BeHf2Si (P2_1/m, No. 11) by DFT (r2SCAN) => unit-cell volume 129.8 Å³, number of formula units Z 2
BiNi5Sc12 (Immm, No. 71) by DFT (r2SCAN) => cell volume V (Z = 2) 718.2 Å³, volume per atom 19.95 Å³
YRbP2O7 (P2_1/c, No. 14) by DFT (r2SCAN) => cell volume (Z = 4) 711.9 Å³, volume per atom 16.18 Å³
Au2V (Cmcm, No. 63) by revTPSS => cell volume V 192.0 Å³, number of atoms in the cell 12, volume per atom 16.00 Å³
KScS2 (R-3m) by DFT (r2SCAN) => unit cell volume (hexagonal axes, 12 atoms) 276.0 Å³
ZnNa2SiS4 (Pc, No. 7) by PET-MAD-S 1.6 (machine-learned potential) => conventional cell volume 356.2 Å³, number of formula units Z 2
Tl3AsSe3 (R3m) by r²SCAN0 => unit cell volume (hexagonal axes, 21 atoms) 633.4 Å³, volume per atom 30.16 Å³
NbSbO5 (Cc, No. 9) by DFT (r2SCAN) => volume of the conventional unit cell 393.4 Å³, number of formula units Z 4, volume per atom 14.05 Å³
Al4Ga3Sr (P4/mmm, No. 123) by vdW-DF-cx => unit-cell volume 163.7 Å³, number of atoms in the cell 8
InGa2N3 (R3) by GFN1-xTB (tight binding) => cell volume V (hexagonal axes, Z = 6) 512.1 Å³
GaSbO4 (Cmmm, No. 65) by optB86b-vdW => cell volume 132.7 Å³, number of atoms in the cell 12
Al2AuPt3Mg4 (C2, No. 5) by optB88-vdW => unit cell volume 363.1 Å³, number of formula units Z 2, volume per atom 18.15 Å³